DFT results

crystal & symmetry & functional & remark & magnetic moment [μB per formula unit] \\
\hline
Ba4Be4Si19 & I-43m & DFT-r2SCAN & - & 0.00 \\
LuCuTe2 & P2/m, No. 10 & DFT-r2SCAN & - & 0.00 \\
Pb2FeMoO6 & P4/mmm, No. 123 & DFT-HSE06 & doubtful; another spin order may be lower & 4.00 \\
Pb3InS3Br & P3m1, No. 156 & r2SCAN+rVV10 & - & 0.00 \\
Y2Ru2O7 & Fd-3m & r2SCAN+U & the magnetic order is undecided & 0.00 \\
Cs2KSrPb2Po(CO3)2F3 & P3m1, No. 156 & DFT-r2SCAN & - & 0.00 \\
PrInSe2 & Amm2 & MVS & another spin order may be lower & 2.13 \\
Mn3CrO6 & Ia-3, No. 206 & DFT-r2SCAN & - & 0.00 \\
TiNiBe & Pnma & DFT-r2SCAN & - & 0.00 \\
Ti2VIr2CuAl2 & P-4m2, No. 115 & DFT-r2SCAN & - & 2.10 \\
Mg3Gd2Co2 & C2/m, No. 12 & BEEF-vdW & doubtful; another spin order may be lower & 13.56 \\
NiGaSn & F-43m & DFT-r2SCAN & - & 0.00 \\
cubic perovskite barium ruthenium trioxide & - & DFT-PBE & doubtful & 1.60 \\
V9O23 & Pmmn, No. 59 & r2SCAN+U & the magnetic order is undecided & 1.00 \\
Fe4Co3Pt & P4/mmm & optB88-vdW & another spin order may be lower & 16.91 \\
MgNi2H6 & Fd-3m & DFT-r2SCAN & - & 0.87 \\
ReMoAu10 & Imm2, No. 44 & DFT-PBEsol & another spin order may be lower & 1.46 \\
Ti2RhSn & P4/mmm, No. 123 & DFT-r2SCAN & - & 0.00 \\
MgZnO2 & I-42d & DFT-r2SCAN & - & 0.00 \\
Ba3V2O6 & I4/mmm & DFT-r2SCAN & another spin order may be lower & 3.66 \\
Y6Rh2In & Immm, No. 71 & DFT-r2SCAN & - & 0.00 \\
InReS3 & I-4m2, No. 119 & r2SCAN+rVV10 & - & 0.00 \\
Fe2NiRh & Pmmm & DFT-r2SCAN & - & 8.01 \\
ScSe2Br & P2_1/m, No. 11 & vdW-DF-cx & - & 0.00 \\
Pa2U & P6_3/mmc, No. 194 & DFT-PBE & - & 0.00 \\
SmMnSi & P4/nmm, No. 129 & DFT-r2SCAN & 4f moments left out & 0.00 \\
Al2BiP & I-42d, No. 122 & DFT-r2SCAN & - & 0.00 \\
Co2ZnSi & P4/mmm & DFT-PBEsol & - & 0.00 \\
Li3Cu3MnO8 & R-3m, No. 166 & r2SCAN+U & - & 0.00 \\
CaFe15InSi15O48 & P1, No. 1 & r2SCAN+U & the magnetic order is undecided & 5.00 \\
Rb2AsS3 & C2/m, No. 12 & r2SCAN+rVV10 & - & 0.00 \\
NaGdF4 & P3 & r2SCAN+rVV10 & - & 2.33 \\